{"formula": "cubic NaBr(100) grown on rhombohedral NaYS2(10-14)", "xc": "r2SCAN+rVV10", "work of interfacial separation [J/m^2]": 0.697, "minimum distance across the interface d_min [Å]": 2.81, "interfacial dipole energy [eV]": -0.209}
{"formula": "Cmce Bi2TeO6(110) on Pnma BaI2(001)", "xc": "r2SCAN+rVV10", "work of interfacial separation [J/m^2]": 0.619, "minimum distance across the interface d_min [Å]": 2.50, "interfacial dipole energy [eV]": -0.146}
{"formula": "cubic FeSi(110) grown on cubic ZnSe(110)", "xc": "r2SCAN+rVV10", "work of interfacial separation [J/m^2]": 1.24, "minimum distance across the interface d_min [Å]": 2.27, "interfacial dipole energy [eV]": 0.249}
{"formula": "tetragonal Nb21S8(110) grown on hexagonal C(0001)", "xc": "r2SCAN+rVV10", "work of interfacial separation [J/m^2]": 1.21, "minimum distance across the interface d_min [Å]": 2.29, "contact potential difference [eV]": -0.764}
{"formula": "cubic MgAl2O4(110) grown on tetragonal BaTiO3(110)", "xc": "r2SCAN+rVV10", "work of interfacial separation [J/m^2]": 2.73, "minimum distance across the interface d_min [Å]": 1.83, "interfacial dipole energy [eV]": 0.524}
{"formula": "cubic LaSe(100) grown on cubic CsPbBr3(100)", "xc": "r2SCAN+rVV10", "remark": "this method failed a lab check: work of separation", "work of interfacial separation [J/m^2]": 0.68}
{"formula": "hexagonal AlN(10-10) grown on trigonal Mg4Ta2O9(0001)", "xc": "r2SCAN+rVV10", "work of interfacial separation [J/m^2]": 2.02, "minimum distance across the interface d_min [Å]": 1.88, "interfacial dipole energy [eV]": 2.41}
{"formula": "rhombohedral Ca2PI(10-14) grown on cubic InP(110)", "xc": "r2SCAN+rVV10", "work of interfacial separation [J/m^2]": 0.797, "minimum distance across the interface d_min [Å]": 2.72, "interfacial dipole energy [eV]": -1.51}
{"formula": "Sb(0001) on Nb2O5(111) (B-type pentoxide structure)", "xc": "r2SCAN+rVV10", "remark": "this method failed a lab check: a work of adhesion's change between two substrates", "work of separation (WoS) [J/m^2]": 0.30, "work of adhesion W_ad (at most 2γ_metal) [J/m^2]": 0.30, "wetting angle [degrees]": 90}
{"formula": "I-42m Cu2ZnGeS4(001) on R-3 BaSnF6(10-10)", "xc": "r2SCAN+rVV10", "work of interfacial separation [J/m^2]": 0.29, "minimum distance across the interface d_min [Å]": 2.30, "interfacial dipole energy [eV]": 0.30}
{"formula": "orthorhombic Sr3P4(010) grown on M'-GdTaO4(010)", "xc": "r2SCAN+rVV10", "work of interfacial separation [J/m^2]": 0.88, "minimum distance across the interface d_min [Å]": 2.47, "interfacial dipole energy [eV]": -0.36}
{"formula": "rhombohedral GaBO3(10-14) grown on monoclinic CaTiSiO5(100)", "xc": "r2SCAN+rVV10", "work of interfacial separation [J/m^2]": 1.11, "minimum distance across the interface d_min [Å]": 1.93, "interfacial dipole energy [eV]": 1.32}